Compound & Space group & Functional & Remark & Result \\
\hline
Sc$_{5}$La$_{5}$Si$_{6}$ & Amm2 & r2SCAN & - & unit cell volume 790.1 Å³; number of formula units Z 2 \\
Cu$_{3}$Se$_{8}$ & R-3 & r2SCAN & - & unit cell volume (hexagonal axes) 680.5 Å³; number of formula units Z 3 \\
Hf$_{4}$BaO$_{9}$ & Pmmn & PBEsol & - & unit cell volume 415.0 Å³; number of formula units Z 2 \\
SnGe$_{2}$Se$_{3}$ & P-3m1 & PBE & - & unit cell volume (6 atoms) 145.4 Å³ \\
AgCrS$_{2}$O$_{8}$ & C2/m & r2SCAN+U & - & unit cell volume 299.0 Å³; number of atoms in the cell 24; volume per atom 12.46 Å³ \\
ordered Hf$_{0.75}$Zr$_{0.25}$O$_{2}$ & I-42m & PBE & - & unit cell volume 271.3 Å³; number of atoms in the cell 24; volume per atom 11.30 Å³ \\
Rb$_{4}$CsBr$_{5}$ & I4/mmm & PBEsol & - & unit cell volume 830.9 Å³; number of formula units Z 2 \\
B2 CoTi & Pm-3m & PET-OMat-S (machine-learned potential) & - & unit cell volume 26.52 Å³; number of atoms in the cell 2 \\
AlB$_{3}$P$_{4}$ & Imm2 & PBE+D3(BJ) & - & unit cell volume 271.1 Å³; number of atoms in the cell 16; volume per atom 16.94 Å³ \\
lutetium stannate & C2/m & r2SCAN+D3(BJ)-ATM & - & unit cell volume (22 atoms) 338.4 Å³; volume per atom 15.38 Å³ \\
Pb$_{5}$GeSe$_{3}$S$_{3}$ & P4/mmm & HSE06 & - & unit cell volume 323.4 Å³; number of formula units Z 1 \\
calcite-type indium borate & - & r2SCAN & - & unit cell volume (hexagonal axes) 314.7 Å³; number of formula units Z 6 \\
MoZrGeSi$_{3}$ & Amm2 & WC & - & unit cell volume (Z = 2) 181.8 Å³ \\
RuTa$_{2}$CN$_{2}$ & Pm & PBEsol & - & unit cell volume (6 atoms) 67.26 Å³ \\
Zn$_{4}$Sr$_{2}$GeSi$_{3}$ & P-4m2 & r2SCAN & - & unit cell volume (10 atoms) 194.1 Å³; volume per atom 19.41 Å³ \\
SnHfSrBaO$_{6}$ & Pmmm & r2SCAN+rVV10 & - & unit cell volume 138.8 Å³; number of formula units Z 1; volume per atom 13.88 Å³ \\
ZrHfSrRaO$_{6}$ & P2$_{1}$/m & r2SCAN & - & unit cell volume 291.2 Å³; number of atoms in the cell 20 \\
perovskite potassium magnesium fluoride & - & PBEsol & - & unit cell volume (5 atoms) 63.26 Å³ \\
InSc$_{2}$S & R3m & mBEEF & - & unit cell volume (hexagonal axes) 253.9 Å³; number of atoms in the cell 12 \\
Cs$_{3}$As$_{2}$Cl$_{9}$ & P-3m1 & MACE-MPA-0+D3(BJ) (machine-learned potential) & - & unit cell volume (Z = 1) 431.4 Å³ \\
Pt$_{8}$Ni$_{2}$Cr & C2/m & r2SCAN & - & unit cell volume (Z = 2) 317.7 Å³; volume per atom 14.44 Å³ \\
Cu$_{6}$RhMg$_{4}$Si$_{6}$ & Im-3m & PBEsol & - & unit cell volume (Z = 2) 480.1 Å³; volume per atom 14.12 Å³ \\
Nb$_{4}$SiCN$_{2}$ & Pmm2 & PET-OMat-S (machine-learned potential) & - & unit cell volume (8 atoms) 102.2 Å³ \\
K$_{4}$SI$_{2}$ & I4/mmm & r2SCAN+rVV10 & - & unit cell volume (14 atoms) 611.0 Å³; volume per atom 43.64 Å³ \\
InFe$_{2}$MoN & P4/mmm & SevenNet-l3i5 (machine-learned potential) & - & unit cell volume 62.20 Å³; number of formula units Z 1 \\
SrCoO2 & P4/mmm & rigid-ion Morse (force field) & doubtful: it relaxed to a cell whose proportions differ from the given one's by over 8% & unit cell volume 56.12 Å³; number of atoms in the cell 4; volume per atom 14.03 Å³ \\
Ga2Al2NP3 & Cm & GFN1-xTB (tight binding) & - & unit cell volume (Z = 2) 311.0 Å³ \\
Ga$_{2}$In$_{2}$P$_{3}$As & P3m1 & PBEsol & - & unit cell volume (8 atoms) 186.5 Å³ \\
Hf5B2 & C2/m & r2SCAN & - & unit cell volume (Z = 4) 474.6 Å³; volume per atom 16.95 Å³ \\
NbRb$_{2}$SCl$_{5}$ & I4mm & r2SCAN+rVV10 & - & unit cell volume 491.2 Å³; number of atoms in the cell 18 \\
aluminum niobate & Cmcm & PBEsol & - & unit cell volume 282.2 Å³; number of atoms in the cell 24 \\
HgAu2ZnGa & P3m1 & PBEsol & - & unit cell volume (Z = 1) 94.78 Å³ \\